DFT results

With vdW-DF-cx, we obtain for SrPbSi (strontium lead silicide) (Pnma, #62) a unit cell volume (12 atoms) of 339.6 Å³.